Calculated properties

[r2SCAN+rVV10] Na2Pb3PuSe6 (C2/m, No. 12): me* at 13° from [101] = 3.2 m₀, electron m* (∥ b) = 7.6 m₀, me* at 13° from [10−1] = 23 m₀
[r2SCAN+U] MnFeO(BO3) (Pnma, No. 62): electron m* (∥ b) = 2.7 m₀, electron effective mass me* along the a direction = 29 m₀, conduction-band effective mass along c = 36 m₀
[r2SCAN+rVV10] C2H8CdN4O8Re2S2 (P-1, No. 2): me* at 7° from [10−1] = 8.5 m₀, me* at 13° from [1−10] = 30 m₀
[r2SCAN] Nb15MoO40F (C2, No. 5): electron m* (∥ b) = 0.59 m₀, electron effective mass at 6° from the normal to the bc plane = 8.3 m₀, electron effective mass me* at 6° from c = 14 m₀
[r2SCAN+rVV10] RePCl9 (P-1, No. 2): me* at 18° from [011] = 14 m₀, me* at 20° from [10−1] = 24 m₀
[r2SCAN+U+rVV10] InCrF3 (C2/m, No. 12): electron m* (∥ b) = 0.11 m₀, electron effective mass at 14° from the normal to the bc plane = 2.6 m₀, electron effective mass me* at 14° from c = 4.4 m₀
[r2SCAN] Ca11GaP9 (Iba2): electron m* (∥ b) = 1.0 m₀, conduction-band effective mass along c = 1.9 m₀, electron effective mass me* along the a direction = 19 m₀
[r2SCAN+rVV10] samarium(III) bromide (Cmcm, No. 63): electron effective mass me* along the a direction = 0.86 m₀, electron m* (∥ b) = 1.4 m₀, conduction-band effective mass along c = 1.4 m₀
[r2SCAN+rVV10] Rb4AgBr3 (Cmmm, No. 65): conduction-band effective mass along c = 0.39 m₀, electron effective mass me* along the a direction = 1.1 m₀, electron m* (∥ b) = 1.2 m₀
[r2SCAN] Cs3NaIrO6 (R-3c, No. 167): electron effective mass in the ab plane = 6.1 m₀, conduction-band effective mass along c = 5.7 m₀
[r2SCAN+U] CeMoBO6 (P21/c, No. 14): electron m* (∥ b) = 3.5 m₀, electron effective mass me* at 6° from c = 12 m₀, electron effective mass at 6° from the normal to the bc plane = 44 m₀
[r2SCAN+rVV10] CsHg2InBr4 (P1, No. 1): me* at 21° from [011] = 1.1 m₀, electron effective mass at 3° from the normal to the bc plane = 1.4 m₀, electron effective mass me* at 19° from c = 2.8 m₀